Simulation summary

We ran r2SCAN meta-GGA on CuRuLa3 in C2/m, no. 12 and found that its EFG V_zz (Ru) is 11.5 ×10²¹ V/m², its Ru-site field-gradient asymmetry parameter is 0.41, its modulus of the ruthenium nuclear quadrupole coupling e²Qq/h is 128 MHz, its frequency of the uppermost Ru NQR line is 37.4 MHz, its EFG V_zz (Cu) is 4.15 ×10²¹ V/m² and its Cu-site field-gradient asymmetry parameter is 0.54.
When interstitial Ba in BaZr4(PO4)6 in R-3 is calculated with r2SCAN with HSE06 band edges (remark: further charges may be stable), the PL FWHM (300 K, hole capture, initial charge +1) is 0.58 eV.
When the (010) surface of Ag2SnSe3 in Fdd2 (6.4 Å film) is calculated with MS0, the surface electron affinity is 5.1 eV.
When Co4TaMg in F-43m, no. 216 is calculated with r2SCAN meta-GGA, the L* is 79, the CIELAB a* is 2, the CIELAB b* is 0.00 and the C*_ab is 2.
When AlGaAs2(001) with an Ir overlayer is calculated with r2SCAN with HSE06 band edges (remark: this method failed a lab check: a barrier's change between two contacts on one III–V crystal; this method failed a lab check: a barrier's change between two nitrides or other such compounds on Si or Ge), the Schottky barrier height for electrons is 1.00 eV and the Schottky barrier height for holes is 0.74 eV.
We ran r2SCAN+rVV10 on K2ReBr2Cl4 in C2/m and found that its mean Bader charge on potassium atoms is 0.88 e, its mean Bader charge on rhenium atoms is 1.71 e, its mean Bader charge on bromine atoms is -0.52 e and its mean Bader charge on chlorine atoms is -0.60 e.
We ran HSE06 hybrid DFT on Zn3TeO6 in C2/c and found that its calculated bandgap is 3.2 eV.
We ran r2SCAN meta-GGA on CrNbB3 in Amm2, no. 38 (1 + 1 superlattice) and found that its density of states within about 0.4 eV of the Fermi energy is 0.388 states/eV per atom, its spin polarization near E_F is 33.09 % and its largest local spin magnetic moment μ_spin is 2.183 Bohr magnetons.